{"compound": "TlAs4O6Br", "space_group": "P6/mmm", "method": "vdW-DF3-opt2", "density [g/cm³]": 5.12, "energy above competing phases [meV/atom]": -1}
{"compound": "NbIn7S2", "space_group": "P-6m2", "method": "DFT-r2SCAN", "density [g/cm³]": 6.58, "cohesive energy [eV/atom]": 3.33, "states at Fermi level [per eV per atom]": 0.34}
{"compound": "BiOF", "space_group": "P4/nmm", "method": "DFT-PBE", "density [g/cm³]": 9.80, "energy above competing phases [meV/atom]": 171, "cohesive energy [eV/atom]": 3.90, "lab value": "density = 9 g/cm³ (zavaritskite, measured specific gravity)"}
{"compound": "Rb2HgZnP2", "space_group": "Imm2", "method": "r²SCAN+rVV10", "formation energy [eV per atom]": -0.5}
{"compound": "zircon LuVO4", "system": "pressurized to 6 GPa", "method": "PET-OMAD-S (machine-learned potential)", "shear modulus (Hill average) [GPa]": 50.76, "Young's modulus (Hill average) [GPa]": 138.6, "elastic constant C11 [GPa]": 285.8, "elastic constant C12 [GPa]": 117.2, "elastic constant C13 [GPa]": 105.2, "elastic constant C33 [GPa]": 309.8}
{"compound": "MgCN2", "space_group": "R-3m", "system": "+1.2% biaxial strain in the (0001) plane", "method": "BLYP", "hole mass (harmonic mean over directions) [m_e]": 1.287, "energy relative to the unstrained cell [meV/atom]": 1.466, "mean in-plane stress, positive in tension [GPa]": 1.872}
{"compound": "NiCuAl2", "space_group": "P4/mmm", "method": "DFT-PBEsol", "elastic Debye temperature [K]": 482.2}
{"compound": "PdSeS", "space_group": "P212121", "method": "vdW-DF3-opt2", "volume [Å³ per atom]": 20}
{"compound": "Ac2PdAs2", "space_group": "R3m", "method": "DFT-r2SCAN", "density [g/cm³]": 8.49, "energy above competing phases [meV/atom]": 20, "cohesive energy [eV/atom]": 4.89, "states at Fermi level [per eV per atom]": 0.11}
{"compound": "Nb4N5", "space_group": "I4/m", "method": "DFT-r2SCAN", "formation energy [eV per atom]": -1.2}
{"compound": "TlUO3", "space_group": "Pm-3m", "method": "DFT-r2SCAN", "density [g/cm³]": 10.04, "energy above competing phases [meV/atom]": -59, "cohesive energy [eV/atom]": 5.98}
{"compound": "SrHgO2", "space_group": "R-3m", "method": "SevenNet-l3i5 (machine-learned potential)", "lowest optical phonon at the zone centre (negative if imaginary) [cm⁻¹]": 86.86}
{"compound": "Cu2Be3S4", "space_group": "P-43m", "method": "DFT-PBE", "calculated least direct gap [eV]": 2.04}
{"compound": "Sr3MnN3", "space_group": "P63/m", "method": "DFT-r2SCAN", "volume [Å³ per atom]": 19}
{"compound": "CuInS2", "space_group": "R-3m", "method": "DFT-PBEsol", "remark": "doubtful", "hole mass (harmonic mean over directions) [m_e]": 0.700, "lab value": "CuInS2 (roquesite, I-42d): hole mass = 1.3 m_e (Hall effect)"}
{"compound": "Tl2Cd3Te4", "space_group": "Ibam", "method": "r²SCAN+rVV10", "volume [Å³ per atom]": 33}